We ran r2SCAN+rVV10 on SrSnGeO5 (P-1) and found that its magnetic moment is 0.00 μB/formula unit.
We ran r2SCAN+rVV10 on Li4Mg3Bi (Im-3m) and found that its magnetic moment is 0.00 μB/formula unit.
When Hf2Fe9Ge4Si2 (R-3m) is calculated with DFT-r2SCAN, the magnetic moment is 8.56 μB/formula unit.
When MnPtF6 (Fm-3m) is calculated with DFT-r2SCAN, the magnetic moment is 0.00 μB/formula unit.
We ran revTPSS on Na2FeO3 (Cmc21) and found that its magnetic moment is 0.00 μB/formula unit.
When CsNaCa6Si2As2 (P2/m) is calculated with DFT-r2SCAN, the magnetic moment is 0.00 μB/formula unit.
When Be2SiC2 (P42/nmc) is calculated with r2SCAN+rVV10, the magnetic moment is 0.00 μB/formula unit.
When Ca3FeCu2O6 (C2/m) is calculated with AM05 (remark: another spin order may be lower), the magnetic moment is 3.39 μB/formula unit.
When LaScNi10 (Pmmm) is calculated with DFT-r2SCAN, the magnetic moment is 3.73 μB/formula unit.
We ran DFT-r2SCAN on LiCoMnF6 (P321) (remark: another spin order may be lower) and found that its magnetic moment is 1.00 μB/formula unit.
When TlCu3Ti2S5 (P-6m2) is calculated with DFT-r2SCAN (remark: the magnetic order is undecided), the magnetic moment is 2.26 μB/formula unit.
We ran DFT-r2SCAN on AcIr2Sn2 (P4/nmm) and found that its magnetic moment is 0.00 μB/formula unit.
We ran DFT-r2SCAN on Sc2MnH6 (Fm-3m) and found that its magnetic moment is 0.65 μB/formula unit.
When Rb2Te2 (P63/mmc) is calculated with r2SCAN+rVV10, the magnetic moment is 0.00 μB/formula unit.
We ran DFT-r2SCAN on SrCaAl4 (F-43m) and found that its magnetic moment is 0.00 μB/formula unit.
When YTaN3 (Pbam) is calculated with DFT-r2SCAN, the magnetic moment is 0.00 μB/formula unit.
When CsSrRh4As4 (P4/mmm) is calculated with DFT-r2SCAN, the magnetic moment is 0.00 μB/formula unit.
When Mo2VSnS8 (P-6m2) is calculated with DFT (LDA), the magnetic moment is 0.49 μB/formula unit.
We ran HSEsol on CsMg4P3 (P4/mmm) and found that its magnetic moment is 0.00 μB/formula unit.
We ran DFT-r2SCAN on ScPtSi (Pnma) and found that its magnetic moment is 0.00 μB/formula unit.
When MoAgCl6 (R-3) is calculated with BEEF-vdW, the magnetic moment is 1.00 μB/formula unit.
When KMnCuAs2 (I-4m2) is calculated with DFT-r2SCAN, the magnetic moment is 3.0 μB/formula unit.
When τ-Hf2Co21B6 is calculated with DFT-r2SCAN, the magnetic moment is 27.54 μB/formula unit.
We ran rev-vdW-DF2 on MnB4 (P21/c) and found that its magnetic moment is 0.00 μB/formula unit.